Simulation summary

With HSE06, we obtain for a Pt substitutional adjacent to C in an interstitial position in Si (remark: Pt_Si–C_i(0) can rearrange into a lower defect; the host may rearrange around Pt_Si–C_i(0); Pt_Si–C_i can rearrange into a lower defect; another spin is within 0.1 eV) a net spin moment (charge 0) of 0 μB.
With HSE06, we obtain for Al replacing Si adjacent to Mg replacing Si in β-Si3N4 (remark: the host may rearrange around Al_Si–Mg_Si(+1)) a net spin moment (charge +1) of 2 μB.
Calculations on a Ga-on-As antisite defect adjacent to Si replacing As in As1 Ga1 with HSE06 yield a net spin moment (charge 0) of 1 μB, a net spin moment (charge -1) of 0 μB, a net spin moment (charge -2) of 1 μB and a net spin moment (charge -3) of 0 μB.
Calculations on C on Si's site next to Cl on C's site in 4H-SiC (space group P63mc) with HSE06 (remark: C_Si–Cl_C can rearrange into a lower defect) yield a net spin moment (charge +3) of 0 μB, a net spin moment (charge +2) of 1 μB, a net spin moment (charge +1) of 0 μB and a net spin moment (charge 0) of 1 μB.
With HSE06, we obtain for the Ge vacancy adjacent to the Si vacancy in zinc-blende SiGe (alloy in an ordered configuration) (remark: v_Ge–v_Si can rearrange into a lower defect) a net spin moment (charge +1) of 1 μB and a net spin moment (charge -3) of 1 μB.
Calculations on Mg replacing Al adjacent to Mg replacing Al in α-Al2O3 (space group R-3c) with HSE06 (remark: the host may rearrange around Mg_Al–Mg_Al(+2); another spin is within 0.1 eV) yield a net spin moment (charge +2) of 2 μB.
Calculations on F replacing O adjacent to F in an interstitial position in low quartz (SiO2) with HSE06 yield a net spin moment (charge 0) of 0 μB and a net spin moment (charge -2) of 0 μB.
With HSE06, we obtain for C replacing O adjacent to Sc replacing Zr in m-ZrO2 (remark: C_O–Sc_Zr(+3) has rearranged away from the named sites) a net spin moment (charge +3) of 0 μB.
With HSE06, we obtain for the F vacancy adjacent to the F vacancy in alpha-CaF2 a net spin moment (charge +2) of 0 μB, a net spin moment (charge +1) of 1 μB, a net spin moment (charge 0) of 0 μB and a net spin moment (charge -1) of 1 μB.
Calculations on the Sn vacancy in rutile SnO2 (space group P42/mnm) with HSE06 (remark: v_Sn(-4) may not be converged; v_Sn can rearrange into a lower defect) yield a net spin moment (charge -4) of 0 μB.
With HSE06, we obtain for H in an interstitial position adjacent to H in an interstitial position in Al1 As1 a net spin moment (charge 0) of 0 μB.
Calculations on Al replacing Zr adjacent to Y replacing Zr in Hf1 O4 Zr1 (space group Pc) (alloy in an ordered configuration) with HSE06 yield a net spin moment (charge 0) of 0 μB and a net spin moment (charge -2) of 0 μB.
Calculations on C on S's site next to Se on S's site in 2H-MoS2 (space group P63/mmc) with HSE06 yield a net spin moment (charge 0) of 0 μB.
With HSE06, we obtain for the O vacancy adjacent to the O vacancy in hafnon (HfSiO4) (remark: another spin is within 0.1 eV) a net spin moment (charge -4) of 0 μB.
With HSE06, we obtain for a B substitutional adjacent to a N substitutional in Ge a net spin moment (charge 0) of 0 μB, a net spin moment (charge -1) of 1 μB, a net spin moment (charge -3) of 1 μB and a net spin moment (charge -4) of 0 μB.
Calculations on O vacancy in hexagonal La2O3 (space group P-3m1) with HSE06 yield a net spin moment (charge +2) of 0 μB, a net spin moment (charge +1) of 1 μB and a net spin moment (charge 0) of 0 μB.